monoclinic ordered Cs$_{0.5}$Rb$_{0.5}$NaCdO$_{2}$ (C2, no. 5) | GW (G₀W₀@r2SCAN) | calculated E$_{gap}$ 2.84 eV
trigonal RbK2SmV2O8 (No. 164) | DFT-HSE06 (remark: 4f levels left out) | calculated E$_{gap}$ 4.98 eV
hexagonal Sc$_{3}$Cu$_{3}$Ge$_{2}$Si (P$\bar{6}$2m, no. 189) | DFT-HSE06 | calculated E$_{gap}$ 0.00 eV
Ag4Zn2Si2Se5S3 (P1) | DD-r2SCANH | calculated E$_{gap}$ 2.55 eV
weissbergite (TlSbS$_{2}$), geometry optimized at the r²SCAN+rVV10 level | G₀W₀@HSE06 | calculated E$_{gap}$ 2.28 eV; vs measured: band gap 1.54 eV (300 K, indirect, electroabsorption)
rhombohedral Pb$_{3}$MgSe$_{2}$Te$_{2}$ (R3m, no. 160) | RS-DDH | calculated E$_{gap}$ 0.88 eV
tetragonal Ti$_{2}$NbCu$_{6}$Al$_{3}$ (P4/mmm, no. 123), under biaxial strain of -1% in the (001) plane | DFT-PBEsol | calculated E$_{gap}$ 0.00 eV
β-NaFeO2-type LiInSe$_{2}$ | DFT-HSE06 | calculated E$_{gap}$ 2.65 eV; vs measured: band gap 2.85 eV